Computed values

DFT-r2SCAN predicts that LaIrPdGe2 (P4/nmm) has a bulk modulus B of 138 GPa.
DFT-PBEsol predicts that LiThNSe (R-3m, No. 166) has a bulk modulus B of 83 GPa.
DFT-r2SCAN gives TiSnF<sub>6</sub> (C2/c, No. 15) a bulk modulus B of 16 GPa.
r2SCAN+rVV10 predicts that CuInTeS (Cc) has a bulk modulus B of 63 GPa.
DFT-r2SCAN predicts that VCr<sub>4</sub>Ir<sub>5</sub> (P4/mmm, No. 123) has a bulk modulus B of 231 GPa.
DFT-r2SCAN gives Zr<sub>4</sub>GeSi<sub>3</sub> (Pm, No. 6) a bulk modulus B of 145 GPa.
r2SCAN+rVV10 predicts that CuAlBPN<sub>4</sub> (I-4, No. 82) has a bulk modulus B of 272 GPa.
DFT-r2SCAN gives Ba<sub>4</sub>Cu<sub>3</sub>Si<sub>20</sub> (Pm-3n, No. 223) a bulk modulus B of 80 GPa.